PET-OMAD-S (machine-learned potential) gives YAlN2 [P3m1] a conventional cell volume of 168.5 Å³, a number of formula units Z of 3 and a volume per atom of 14.04 Å³.
DFT (r2SCAN) gives Cd3MgSe2Te2 [P3m1] a conventional cell volume of 252.9 Å³ and a number of formula units Z of 1.